Simulation summary

compound & symmetry & theory & remark & result \\
\hline
CuAg & No. 123 & EAM (force field) & - & volume of the conventional unit cell (2 atoms) 29.26 Å³ \\
rubidium hexachlorozirconate & No. 87 & HSE & - & unit cell volume (18 atoms) 567.2 Å³ \\
V3Sr4O10 & No. 139 & GGA-PBEsol & not the ground state; doubtful & unit cell volume 402.5 Å³; number of formula units Z 2; volume per atom 11.84 Å³ \\
AuRh3Ba2 & No. 166 & r2SCAN+rVV10 & - & unit cell volume (hexagonal axes, Z = 3) 372.1 Å³ \\
PdLaGeC & No. 129 & MACE-MPA-0 (machine-learned potential) & - & conventional cell volume (8 atoms) 148.1 Å³ \\
GeSi7 & P-43m & r²SCAN & - & unit-cell volume (8 atoms) 163.3 Å³ \\
vacancy-ordered double perovskite rubidium hexachlorotellurate & - & GGA-PBEsol & - & conventional cell volume 1062 Å³; number of atoms in the cell 36; volume per atom 29.49 Å³ \\
AgNa2Cl3 & No. 139 & HSE & - & unit cell volume (12 atoms) 267.1 Å³ \\
YIn3Ir4O14 & R-3m & HSE & doubtful & cell volume (hexagonal axes) 749.6 Å³; number of atoms in the cell 66 \\
LaTl2F5 & No. 194 & GGA-PBE & - & cell volume V (16 atoms) 338.9 Å³; volume per atom 21.18 Å³ \\
AlCuAgPt & No. 47 & EAM (force field) & doubtful: it relaxed to a cell whose proportions differ from the given one's by over 8% & volume of the conventional unit cell 58.49 Å³; number of formula units Z 1 \\
CoPbF6 & No. 148 & r2SCAN+U & - & volume of the unit cell (hexagonal axes, 24 atoms) 333.6 Å³; volume per atom 13.90 Å³ \\
Th3BaSi4 & No. 59 & GGA-PBE & - & unit-cell volume 443.0 Å³; number of atoms in the cell 16; volume per atom 27.69 Å³ \\
cristobalite-type boron arsenate & - & r²SCAN & - & volume of the unit cell (Z = 2) 137.0 Å³; volume per atom 11.42 Å³ \\
AlPtEuGe2 & No. 44 & GGA-PBEsol & - & unit cell volume 193.7 Å³; number of atoms in the cell 10; volume per atom 19.37 Å³ \\
AlGa3In2P6 & No. 8 & GGA-PBEsol & - & cell volume 522.9 Å³; number of atoms in the cell 24; volume per atom 21.79 Å³ \\
CuGeAl2S5 & No. 156 & rev-vdW-DF2 & - & unit-cell volume (9 atoms) 158.0 Å³; volume per atom 17.55 Å³ \\
HfCrAs2 & No. 164 & GGA-PBEsol & - & unit cell volume (Z = 1) 70.20 Å³ \\
La4H11F & Cm & PET-MAD-S 1.6 (machine-learned potential) & - & unit cell volume (Z = 2) 399.2 Å³; volume per atom 12.48 Å³ \\
SnHfTe4 & No. 164 & PBE+D3(BJ) & - & cell volume (6 atoms) 180.2 Å³ \\
Pb4SnS4Se & R-3m & rev-vdW-DF2 & - & unit cell volume (hexagonal axes, 30 atoms) 835.0 Å³; volume per atom 27.83 Å³ \\
GaSrF5 & No. 15 & r²SCAN & - & volume of the unit cell (Z = 4) 434.3 Å³ \\
Sn4ZnS5 & I4/mmm & PET-OMAD-S (machine-learned potential) & - & conventional cell volume (Z = 2) 455.7 Å³; volume per atom 22.79 Å³ \\
HgAg2Pd4 & No. 71 & r2SCAN+SOC & - & unit cell volume (Z = 2) 227.4 Å³ \\
GaMoNb3 & No. 74 & r²SCAN & - & unit-cell volume (Z = 8) 674.4 Å³ \\
TeSe2 & No. 3 & r2SCAN+D3 & - & cell volume V (3 atoms) 92.13 Å³ \\
L21 GaNi2Zr & - & PET-MAD-S 1.6 (machine-learned potential) & - & volume of the conventional unit cell (Z = 4) 222.8 Å³ \\
Zn2SSe & No. 156 & r²SCAN & - & volume of the unit cell 253.5 Å³; number of atoms in the cell 12 \\
BiNa4H & No. 12 & r2SCAN+rVV10 & - & cell volume (Z = 4) 600.5 Å³; volume per atom 25.02 Å³ \\
MoSi & P213 & MACE-MPA-0 (machine-learned potential) & - & unit cell volume 116.7 Å³; number of atoms in the cell 8 \\
Ga2PdMn & No. 123 & MS2 & not the ground state & unit-cell volume (4 atoms) 54.69 Å³ \\
AuSe2Br6 & No. 2 & r2SCAN+D3(BJ) & - & unit cell volume 278.5 Å³; number of atoms in the cell 9; volume per atom 30.95 Å³ \\